Simulation summary

Within r2SCAN, NaLaTi2O6 [R32] (remark: no self-trapped carrier was found) is found to have a self-trapping energy of the electron polaron of 0.00 eV.